r²SCAN+U predicts that MnBa3Sb2O9 [C2/c] has a density of 6.40 g/cm³.
r²SCAN+rVV10 predicts that dialuminum triselenide (Al2Se3) [Cc] has a density of 3.90 g/cm³ and a cohesive energy of 4.11 eV/atom. Measurements on it find a density of 3.91 g/cm³ (monoclinic). Measurements on Al2Se3 (phase not stated) find a cohesive energy of 3.93 eV per atom (heats of formation).
r²SCAN+rVV10 predicts that amorphous Ga0.46Zn0.32Mg0.22O1.23 (remark: a learned potential made the glass) has a density of 4.806 g/cm³, a Young's modulus of 99.359 GPa, a mean coordination of the cations of 4.351, a mean bond length of 1.943 Å and a formation energy of -2.052 eV/atom.
DFT-r2SCAN predicts that lead metaborate (PbB2O4) [P21/c] has a density of 6.55 g/cm³, an energy above competing phases of 18 meV/atom and a cohesive energy of 6.04 eV/atom. As measured, PbB2O4 (phase not stated) has a density of 5.6 g/cm³ (293 K).